DFT results

r2SCAN meta-GGA predicts that tetragonal MgCa2 in I4/mmm has a unit cell volume (Z = 2) of 212.4 Å³.
r2SCAN+U predicts that orthorhombic WRh2O6 in Pbcn has a unit cell volume (Z = 4) of 382.3 Å³.